Simulation summary

With DFT-r2SCAN, we obtain for B3Os2Y (#63) a cell volume (Z = 4) of 273.1 Å³ and a volume per atom of 11.38 Å³. With r²SCAN+rVV10, we obtain for Ba4I2N4W (#4) a volume of the unit cell of 613.8 Å³ and a number of atoms in the cell of 22. Calculations on BeHg3Te4 (#160) with PET-OMAD-S (machine-learned potential) yield a unit-cell volume (hexagonal axes, Z = 3) of 752.7 Å³. Calculations on Mo3ReS6Se2 (#8) with PBE+D3(BJ) yield a volume of the conventional unit cell (Z = 2) of 426.1 Å³ and a volume per atom of 17.75 Å³. With MACE-MPA-0 (machine-learned potential), we obtain for Si3Y (#139) a unit-cell volume of 565.2 Å³, a number of formula units Z of 8 and a volume per atom of 17.66 Å³. Calculations on Mg4NiO5 (#43) with DFT-r2SCAN yield a cell volume V of 3018 Å³, a number of formula units Z of 32 and a volume per atom of 9.430 Å³. Calculations on NiO8RbS2 (#147) with r²SCAN+U yield a cell volume (Z = 1) of 165.4 Å³. With DFT-r2SCAN, we obtain for Sc2VNi9 (P4/mmm) a volume of the unit cell (Z = 1) of 142.0 Å³.